Computed values

When Al5NbTi6 (#65) is calculated with r2SCAN, the resistivity times mean free path along worst axis is 26.4 ×10⁻¹⁶ Ω m² and the spin polarisation of current is 13 %.

When Nb2O3 (#148) is calculated with r2SCAN, the bulk modulus is 155 GPa.

We ran r2SCAN on Y2Ni15Ru2 (R-3m) and found that its states at the Fermi level is 0.97 per eV per atom.

When P4/mmm TiAl(110) on Pm-3m BaSnO3(100) is calculated with r2SCAN+rVV10, the shortest distance across is 1.96 Å and the interface dipole is 0.560 eV.